compound	symmetry	theory	intraband plasma frequency for a-axis polarisation [eV]	plasma frequency along the b axis [eV]	ωp (E ∥ c) [eV]	maximum directional plasma frequency ωp,max [eV]
In4CdAg3	No. 1	r2SCAN+rVV10	5.97	5.89	5.53	6.25